Task: estimate the DFT-LDA result for CuZrP2 in P4/nmm, tetragonal.
Answer: unit-cell volume (Z = 2) 114.5 Å³

Task: estimate the r2SCAN meta-GGA result for Li2Cd in P6_222, hexagonal.
Answer: unit-cell volume (Z = 3) 163.5 Å³